Calculated properties

MnFeF$_{6}$ (space group P2$_{1}$/c, no. 14) by r²SCAN+U (remark: not an altermagnet) -> transport spin polarization for the optimal current direction 0.00 %, largest altermagnetic band splitting 0.00 eV, average altermagnetic spin splitting 0.000 eV
VRhCo$_{4}$ (space group F$\bar{4}$3m, no. 216) by MACE-MPA-0 (machine-learned potential) -> average volume per atom 12 Å^3/atom
Cu2CdSnSe2S2 (space group Fmm2), interstitial H, in the growth that favours it most by r²SCAN with HSE06 band edges -> E$_{form}$ (E$_{F}$ at midgap) 1.25 eV
Ti4ZrN4 (space group I4/m), -3% biaxial strain in the (001) plane by GFN1-xTB (tight binding) -> minimum optical phonon frequency ω$_{min}$ at the Γ point (imaginary modes negative) 210.6 cm^-1
CsKCaF$_{4}$ (space group I4mm, no. 107) by r2SCAN -> electron DOS mass m$_{de}$ 0.54 m0, conduction band effective density of states N$_{c}$ at 300 K 1e+19 per cm³, energy separation to the next conduction band 1.33 eV, effective mass (holes) 12 m0, hole DOS effective mass 25 m0, valence-band effective DOS at 300 K 3.1e+21 per cm³
TiS$_{2}$ (space group R$\bar{3}$m, no. 166), Ga$_{\mathrm{Ti}}$, at the allowed chemical potentials that minimize its formation energy by r²SCAN+rVV10 with HSE06 band edges (remark: further charges may be stable) -> E$_{form}$ (E$_{F}$ at midgap) 1.20 eV
As1 B8 N3 P4 (space group Pmm2, no. 25), zinc replacing boron (site 1 of 6), doped with 6.25% zinc by DD-r²SCANH (remark: doubtful: a missing or small moment may come from starting with too little spin, or none) -> theoretical energy of the lowest unoccupied state relative to the highest occupied state 0.000 eV, total spin magnetic moment of the cell 0.000 Bohr magnetons, largest single-site spin moment (m$_{max}$) 0.000 Bohr magnetons
Y$_{2}$ZrN$_{3}$ (space group I4/mmm, no. 139) by r2SCAN -> unscreened Drude plasma frequency ħω_p 5.25 eV, smallest principal Drude plasma energy ħω_p 5.10 eV, first (lowest) plasmon energy 1.93 eV, threshold photon energy ħω_ib for interband absorption 1.29 eV, photon-energy span of the clear window above the plasmon 0.57 eV, solar absorptance α$_{s}$ (opaque) 47 %
Sc$_{2}$Zn$_{3}$Ge$_{3}$ (space group Pmmm, no. 47) by r2SCAN -> 44 component of the elastic stiffness tensor in Voigt notation 24.3 GPa, 55 component of the elastic stiffness tensor in Voigt notation 41.9 GPa, 66 component of the elastic stiffness tensor in Voigt notation 59.2 GPa
WCo3In2 (space group P4/mmm) by LDA -> DOS within ~0.2 eV of E$_{F}$ 0.928 states/eV per atom
InGaZnO$_{4}$ (space group P2/m, no. 10), (F$_{\mathrm{O}}$–Al$_{\mathrm{Ga}}$) defect complex, ordered alloy phase by r2SCAN -> lowest total energy found for defects 3.83 Å apart minus that of the nearest pair in the +1 charge state 0.09 eV, lowest total energy found for defects 4.61 Å apart minus that of the nearest pair in the +1 charge state 0.07 eV, lowest total energy found for defects 4.78 Å apart minus that of the nearest pair in the +1 charge state 0.09 eV
LiSc2SnO (space group P4/mmm) by r2SCAN -> interband imaginary permittivity ε″ at 0.5 eV 17, interband imaginary permittivity ε″ at 0.75 eV 15, interband imaginary permittivity ε″ at 1 eV 11, interband imaginary permittivity ε″ at 1.25 eV 9.3, interband imaginary permittivity ε″ at 1.5 eV 9.8, interband imaginary permittivity ε″ at 2 eV 12